First-principles data

At the r2SCAN meta-GGA level, hexagonal ScCd2 [P6_222] shows a ratio of the second-greatest to the greatest of the three principal plasma energies of 0.78, a share of sunlight that a flat surface absorbs of 38 %, a transmittance of daylight through a film 10 nm thick of 24 %, a plasmonic quality −ε1/ε2 at 300 nm of 0.25, a reflectance at 300 nm of 45 % and a contrast of the reflectance between polarisations at 300 nm of 4 points.

According to r2SCAN meta-GGA, Sc3Ni2Ga9 [Immm] has a ratio of the second-greatest to the greatest of the three principal plasma energies of 1, a share of sunlight that a flat surface absorbs of 43 %, a transmittance of daylight through a film 10 nm thick of 17 %, a plasmonic quality −ε1/ε2 at 800 nm of 0.00, a reflectance at 800 nm of 56 % and a contrast of the reflectance between polarisations at 800 nm of 9 points.

At the r2SCAN meta-GGA level, hexagonal Sc2CBi [P6_3/mmc] shows a ratio of the second-greatest to the greatest of the three principal plasma energies of 1, a share of sunlight that a flat surface absorbs of 45 %, a transmittance of daylight through a film 200 nm thick of 0.00 %, a plasmonic quality −ε1/ε2 at 555 nm of 0.00, a reflectance at 555 nm of 50 % and a contrast of the reflectance between polarisations at 555 nm of 16 points.

According to r2SCAN meta-GGA, Na2Zn9Al8 [P63/mmc] has a ratio of the second-greatest to the greatest of the three principal plasma energies of 0.67, a share of sunlight that a flat surface absorbs of 21 %, a transmittance of daylight through a film 10 nm thick of 10 %, a plasmonic quality −ε1/ε2 at 633 nm of 0.90, a reflectance at 633 nm of 80 % and a contrast of the reflectance between polarisations at 633 nm of 4 points.